crystal & space group & case & method & remark & result \\
\hline
CdK$_2$O$_2$ & Pbcn, No. 60 & potassium self-interstitial (K$_{\mathrm{i}}$) & r²SCAN with HSE06 band edges & - & transition level above valence band (+1/0) 2.67 eV; transition level below conduction band (+1/0) 0.06 eV \\
IrNi$_3$Ta$_2$ & R$\bar{3}$m, No. 166 & - & r²SCAN-L & doubtful: the average over energy may be far from the value at the Fermi level itself, and can even change the other way & density of states within about 0.2 eV of the Fermi level 1.104 states/eV per atom \\
Ba4IrAg2 & C2/m & - & r2SCAN & - & elastic constant (C11) 42.0 GPa; elastic constant (C12) 18.7 GPa; elastic constant (C13) 15.9 GPa; elastic constant (C22) 40.1 GPa; elastic constant (C23) 15.6 GPa; elastic constant (C33) 23.0 GPa \\
Li4OsH6 & R-3c & (11-20) surface & r2SCAN & - & surface energy 0.5 J/m² \\
Pnnm PtO2(100) on P63/mmc MoTe2(0001), fit 2 & - & - & r²SCAN+rVV10 & - & work of separation 0.713 J/m²; shortest distance across 2.59 Å; interface dipole 2.26 eV \\
AlRh$_3$Ti$_2$ & P$\bar{3}$m1, No. 164 & - & r2SCAN & - & mean Bader basin volume (Ti) 9.3 Å³; mean Bader basin volume (Rh) 20.3 Å³; mean Bader basin volume (Al) 6.0 Å³ \\
IO$_5$Sr$_2$ & C2, No. 5 & (100) facet, film thickness 13.6 Å & vdW-DF-cx & doubtful: it includes the strain energy of another functional's geometry & surface energy 1.1 J/m² \\
CsSnSe3 & P-1 & Sb on Se's site, site 2i at 0.19 0.62 0.61 & r²SCAN+rVV10 with HSE06 band edges & - & zero phonon line (hole capture at charge -1) 1.47 eV; relaxation energy (hole capture at charge -1) 0.32 eV; mean phonon energy (hole capture at charge -1) 18 meV; lower bound on the Huang Rhys factor (hole capture at charge -1) 17.6; classical barrier to nonradiative capture (hole capture at charge -1) 1.05 eV; emission peak if radiative (hole capture at charge -1) 1.15 eV \\
BiCdClS$_2$ & Pnma, No. 62 & - & r2SCAN & - & bulk modulus 42 GPa \\
NbPd$_8$ & I4/mmm, No. 139 & - & r2SCAN & - & permittivity at 633 nm (ε1) -4.8; permittivity at 633 nm (ε2) 32 \\
Fm-3m Ag(110) on F-43m SiGe(110) & - & - & r²SCAN+rVV10 with HSE06 band edges & this method failed a lab check: a barrier's change between two metals on one substrate & electron barrier 0.789 eV; hole barrier 0.219 eV \\
rutile SnO2 & P42/mnm & In on Sn's site next to interstitial H & HSE06 & - & net spin moment (charge +1) 1 μB; net spin moment (charge 0) 0 μB \\